Computed values

r2SCAN run on BiInCs2 in I4_1cd finished: crystal density = 5.03 g/cc, E_compound − E_competing phases = 73 meV/atom, E_coh = 1.93 eV per atom